DFT results

Formula & Symmetry & Method & Unit cell volume [Å³] & Number of formula units Z \\
\hline
tetragonal Na$_2$PH & I4mm & r2SCAN meta-GGA & 160.2 & 2 \\